compound  space group  functional  result
CdAlSbTe  R3m  r²SCAN+rVV10  volume of the unit cell (hexagonal axes) 390.5 Å³; number of atoms in the cell 12; volume per atom 32.54 Å³
MnCs2Cl4Br2  I4/mmm  DFT-PBEsol  unit-cell volume 539.7 Å³; number of atoms in the cell 18